First-principles data

According to r²SCAN+U+rVV10, CuRa₂Cl₆ [P2₁/c] has an energy above the convex hull of 12 meV atom⁻¹, a D_calc of 4.66 g/cm3 and a formation enthalpy with spin-orbit coupling of -2.167 eV per atom.

At the HSE12s+SOC level, AgAuZr₂ [Pmm2] (lattice parameters set to Zr₂AuZn values) shows a calculated E_gap of 0.0 eV.

At the r²SCAN+D3(BJ) level, C₃H₃IN₂O₃ [P2₁/m] (4.5 GPa) shows a longest H–neighbour distance in the first coordination sphere of 1.088 Å and a (V − V0)/V0 of -19.45 %.

At the r²SCAN+rVV10 level, MgSn5Te6 [C2/m] shows a calculated Eg^dir of 0.479 eV.